At the r2SCAN+rVV10 level, rhombohedral KSnSb (R-3m) shows a magnetic moment of 0.00 μB/atom.

According to HSE06, Ta5Mo2 (I4/mmm) has a formation energy of -0.12 eV atom⁻¹.

According to the study of a defect (r2SCAN, against HSE06's band edges, with one trapped carrier's self-interaction removed), a magnesium dopant on a scandium site (Mg_Sc) in monoclinic YSc3O6 (P2_1/m) has a formation energy of the dopant with the Fermi level at midgap of -0.10 eV.

According to r2SCAN+U, trigonal FrNbV2O8 (P-3m1) has a distance to the convex hull of 0.0 meV atom⁻¹, a density of 3.95 g cm⁻³ and a formation energy per atom including spin-orbit coupling of -2.593 eV atom⁻¹.

According to r2SCAN, orthorhombic SrLa3O4Se3 (Amm2) has an EFG Vzz (Sr) of -3.79 ×10²¹ V/m², an asymmetry parameter η of the Sr EFG tensor of 0.39, an absolute value of the nuclear quadrupole coupling constant of strontium of 28.0 MHz and a highest NQR transition frequency for Sr of 4.60 MHz.

At the r2SCAN level, Li2PbCdF8 (Cmmm) shows a density of states effective mass for electrons of 0.98 m₀, an effective density of states in the conduction band at room temperature of 2.4e+19 cm⁻³, an energy separation between the two lowest conduction bands of 3.66 eV, a mh of 2.4 m₀, a mdh* of 13 m₀ and a valence-band effective DOS at room temperature of 1.2e+21 cm⁻³.

According to r2SCAN+U, monoclinic Ba2NiPoO6 (C2/m) has an effective mass of electrons along the crystallographic b axis of 0.51 m₀, a me* at 19° from a of 0.59 m₀ and an electron mass 19° off the ab-plane normal of 0.83 m₀.

According to r2SCAN+rVV10, the (001) face of orthorhombic AgTaS3 (Cmcm) has a surface IP of 5.65 eV.

According to r2SCAN, rhombohedral Na2La2TiV3O12 (R32) has a cell volume per atom of 11.1 Å3/atom.

At the r2SCAN + SOC level, Sb4Se3S3 (P21/m) (remark: The undoped crystal's own electrons and holes change the coefficient by 10 μV/K or more up to 10¹⁸ per cm³ at 900 K, and the second set's often at heavier doping and lower temperature too. Those values hang on the gap, and on giving electrons and holes the same relaxation time. r2SCAN usually makes a gap too narrow. HSE06 gives these bands a gap of 1.47 eV) shows a Seebeck coefficient at zero doping and T = 600 K of -582 μV/K and a Seebeck coefficient at zero doping and T = 900 K of -429 μV/K.

At the r2SCAN level, rhombohedral Sc3Cu7Zn2 (R-3m) shows a (ρλ)_max (worst transport axis) of 12.9 ×10⁻¹⁶ Ω m².

According to r2SCAN+rVV10, triclinic C10H8ClMnN3O2 (P-1) has a formation energy of -0.29 eV atom⁻¹.

According to r2SCAN+rVV10 shifted to the HSE06 gap, triclinic C10H13NO (P1) has a lowest photon energy with direct absorption coefficient α_dir ≥ 1 μm⁻¹ of 5.23 eV, a calculated E_onset − Eg of 0.06 eV, a lowest photon energy with direct absorption coefficient α_dir ≥ 10 μm⁻¹ of 5.49 eV, an α_dir(589 nm) of 0.00 per μm and an ideal PCE at 0.5 μm absorber thickness (direct transitions only) of 0.0 %.

According to LDA, tetragonal LaZrPd2 (P4/mmm) has a calculated bandgap of 0.00 eV.

At the r2SCAN+rVV10 level, the (11-20) face of rhombohedral Ta2RuNiSi2 (R3m) (film thickness 10.2 Å) shows a surface IP of 4.44 eV.

According to r2SCAN+rVV10, Pnnm Pd2B(010) on top of Pnma LaScO3(100) (remark: this method failed a lab check: work of separation) has a work of separation of 1.55 J/m^2.

According to r2SCAN, orthorhombic CrCoP2 (Pmn2_1) has an EFG Vzz (Cr) of -2.50 ×10²¹ V/m², an asymmetry parameter η of the Cr EFG tensor of 0.69, an absolute value of the nuclear quadrupole coupling constant of chromium of 9.07 MHz, a highest NQR transition frequency for Cr of 4.88 MHz, an EFG Vzz (Co) of 0.40 ×10²¹ V/m² and an asymmetry parameter η of the Co EFG tensor of 0.72.

According to PET-OMat-S (machine-learned potential), rhombohedral Sr2PtZn (R3m) has a cell volume per atom of 34.3 Å3/atom.

According to r2SCAN, AgMnS2 (P63/mmc) has a N_4d(EF) of Ag in states/(eV·Ag atom) of 0.066, a N_3d(EF) of Mn in states/(eV·Mn atom) of 0.67 and a N_3p(EF) of S in states/(eV·S atom) of 0.52.

At the r2SCAN level, Cu2ZnSnS4 (P-42m) shows a single-axis rms displacement u_rms (Cu, 298 K) of 0.124 angstrom, a single-axis rms displacement u_rms (Zn, 298 K) of 0.106 angstrom, a single-axis rms displacement u_rms (Sn, 298 K) of 0.089 angstrom and a single-axis rms displacement u_rms (S, 298 K) of 0.094 angstrom.

According to AM05, awaruite (FeNi3) has a formation energy of -0.07 eV atom⁻¹.

According to r2SCAN+rVV10, Ba6SeS5 (C2/m) has a phonon cutoff frequency of 250 cm⁻¹, a maximum longitudinal phonon frequency at the Gamma point of 250 cm⁻¹, a phonon band center of 127 cm⁻¹, a Debye temperature ΘD based on the mean phonon frequency ⟨ω⟩ of 244 K, a width of the widest forbidden frequency range between phonon bands of 19 cm⁻¹ and a zero-point vibrational energy of 23.6 meV atom⁻¹.

At the r2SCAN+U shifted to the HSE06 gap level, rhombohedral Ga2CrVO6 (R3) shows a refractive index for 589 nm light polarised normal to the c axis of 2.14 and a real part of the refractive index for E ∥ c at 589 nm of 2.12.

According to r2SCAN, Rb2SrSnO4 (I-4) has a conduction-band effective mass parallel to the ab plane of 0.45 m₀ and an effective electron mass in the c direction of 0.43 m₀.